First-principles data

Mn3Sn2 (Pnma) by PBEsol → λep (minority spin) 0.87, transport e-ph coupling strength of minority-spin electrons 0.87
rock salt YSb by r2SCAN → electron–phonon mass-enhancement parameter λ 0.09, proportion of the total e-ph coupling strength λ carried by the three lowest-lying branches 29 %, Tc 0.00 K, superconducting critical temperature Tc (anisotropic calculation) 0.00 K, phonon-enhanced Sommerfeld coefficient 0.55 mJ/(K² mol of formula units), density of states at the Fermi level for both spins 0.11 per eV per atom
Mg-Zr-Rh compound MgZr₄Rh (P4/mmm, No. 123) by r2SCAN → electron–phonon mass-enhancement parameter λ 0.45, proportion of the total e-ph coupling strength λ carried by the three lowest-lying branches 38 %, Tc 0.52 K, superconducting critical temperature Tc (anisotropic calculation) 0.64 K, Tc (McMillan) 0.63 K, Tc^AD 0.64 K
Hf-Rh-Au compound Hf₂RhAu₃ (P4mm, No. 99) by PBEsol + spin-orbit coupling → electron–phonon mass-enhancement parameter λ 0.50, proportion of the total e-ph coupling strength λ carried by the three lowest-lying branches 53 %, Tc 0.51 K, superconducting critical temperature Tc (anisotropic calculation) 0.86 K, Tc (McMillan) 0.64 K, Tc^AD 0.65 K